AsGaInN (#8), (010)-oriented surface, 3.7 Å thick | hybrid DFT (HSE06) (remark: doubtful: it includes the strain energy of another functional's geometry) | specific surface energy 0.17 J m⁻²
cadmium mercury telluride CdHg5Te6 (#156), +0.8% [0001] uniaxial strain | DFT (r2SCAN) | frequency of the lowest Γ-point optical mode (negative values denote imaginary frequencies) 14.74 cm-1
PdTiO4 (I41md) | hybrid DFT (HSE06) | calculated Eg^dir 2.18 eV | calculated band gap with SOC 2.16 eV
CaLaPdCu intermetallic (#216) | r2SCAN-L | electronic DOS in a window of about ±0.2 eV centered on the Fermi energy 0.667 states/eV per atom | average vF 4.873 10⁵ m/s
samarium aluminum oxide SmAlO3 (#62) | DFT-PBEsol | static dielectric constant ε0 19.1; vs measured: static permittivity 20 (perovskite, ceramic, at microwave frequency)
BaCaCo2Fe2O7 (P1) | r2SCAN+U | elastic tensor component C24 1.0 GPa | elastic tensor component C25 -0.6 GPa | elastic tensor component C26 1.5 GPa | elastic tensor component C34 0.2 GPa | elastic tensor component C35 -0.1 GPa | elastic tensor component C36 1.2 GPa
tungsten aluminum silicide W2AlSi3 (#99) | r2SCAN, with independent particles | imaginary refractive index k of the film at 365 nm 1.76 | n (film, λ = 365 nm) 4.12
Pb6LaO7Br (Cmcm) | r2SCAN+rVV10 | number of electrons in occupied 6s states per Pb atom 1.7 | centroid of the occupied Pb 6s PDOS (E_VBM = 0) -6.00 eV | number of electrons in occupied 6p states per Pb atom 1.2 | centroid of the occupied Pb 6p PDOS (E_VBM = 0) -2.69 eV | number of electrons in occupied 5d states per La atom 1.0 | centroid of the occupied La 5d PDOS (E_VBM = 0) -2.92 eV
cesium barium chromium oxide CsBaCrO4 (#11) | r2SCAN+U shifted to the HSE06 gap | principal refractive index at 589 nm (axis inclined 27° to c) 1.79 | b-axis refractive index at 589 nm 1.80 | n (λ = 589 nm, E at 12° to a) 1.83
monolayer BiOI on Au(111) | r2SCAN+rVV10 with HSE06 band edges (remark: this method failed a lab check: a barrier's change between two contacts, against spectra) | hole barrier height 2.287 eV
C14H16Cl2GaNP2S2 (P-1) | r2SCAN+rVV10 | hull distance 105 meV per atom | E_coh per atom 4.66 eV atom⁻¹ | crystal density 1.65 g cm⁻³
thallium silver thorium selenide TlAgThSe3 (#63) | hybrid DFT (HSE06) | calculated Eg^dir 2.61 eV | calculated band gap with SOC 2.22 eV | calculated smallest same-k valence-to-conduction gap with SOC 2.53 eV
barium indium fluoride BaInF5 (#19) | DFT (r2SCAN) | electron band mass 0.59 m_0
C10H8MnO6 (#15) | r2SCAN+rVV10 | net magnetic moment μ 0.00 Bohr magnetons per atom
cobalt platinum selenide Co2PtSe4 (#227) | DFT (r2SCAN) (remark: metallic, and in good metals electrons carry most of the heat) | ratio of bulk modulus to shear modulus 3.85 | longitudinal sound velocity 4.39 km s⁻¹ | transverse sound velocity 1.93 km s⁻¹ | mean acoustic wave velocity 2.18 km s⁻¹ | Debye characteristic temperature 247 K | minimum lattice thermal conductivity 0.67 W/(m·K)
Ba8Bi10O27 (R-3) | DFT (r2SCAN) | elastic tensor component C11 153 GPa | elastic tensor component C12 70.3 GPa | elastic tensor component C13 74.8 GPa | elastic tensor component C33 175 GPa | elastic tensor component C44 52.1 GPa